{"formula": "monoclinic Ti3Cu2La2SrBa2O15", "sg": "Pc, #7", "xc": "r²SCAN+U", "cell volume (50 atoms) [Å³]": 613.5, "volume per atom [Å³]": 12.27}